TiSi<sub>4</sub>TaC<sub>6</sub> (P3m1); PET-OMAD-S (machine-learned potential); conventional cell volume 136.9 Å³; number of atoms in the cell 12
InAlSe<sub>2</sub> (I4/mcm); DFT (PBEsol); unit-cell volume 396.8 Å³; number of formula units Z 4; volume per atom 24.80 Å³
Co<sub>2</sub>BPSe<sub>6</sub> (P-1); r2SCAN+rVV10; unit cell volume 378.0 Å³; number of formula units Z 2
CaIr2Zn9 (I41/amd); r2SCAN meta-GGA; unit cell volume 755.5 Å³; number of formula units Z 4; volume per atom 15.74 Å³
ordered Mo<sub>0.5</sub>W<sub>0.5</sub>Ge<sub>2</sub> (Cmmm); DFT (PBEsol); cell volume 178.7 Å³; number of atoms in the cell 12
Fe<sub>3</sub>CrV<sub>4</sub>O<sub>16</sub> (C2); r2SCAN+U; cell volume 577.9 Å³; number of atoms in the cell 48
PbSnPF (Amm2); PET-MAD-S 1.6 (machine-learned potential) (remark: doubtful: it relaxed to a cell whose proportions differ from the given one's by over 8%); volume of the conventional unit cell (Z = 2) 190.6 Å³; volume per atom 23.82 Å³
Li<sub>13</sub>Co<sub>6</sub>RuO<sub>20</sub> (P1); r2SCAN+U; unit-cell volume 325.2 Å³; number of formula units Z 1; volume per atom 8.130 Å³
Ge3H12GaN (R3m); PET-MAD-S 1.6+D3(BJ) (machine-learned potential); unit cell volume (hexagonal axes, Z = 3) 661.8 Å³; volume per atom 12.98 Å³
zinc-blende GaAs (F-43m); DFT (PBEsol); volume of the conventional unit cell (8 atoms) 181.6 Å³
CuAu-ordered Ga2AsSb (P-4m2); r2SCAN+D4; unit cell volume 101.8 Å³; number of formula units Z 1
KRbNaInF<sub>6</sub> (F-43m); DFT (PBEsol); cell volume V 642.9 Å³; number of formula units Z 4; volume per atom 16.07 Å³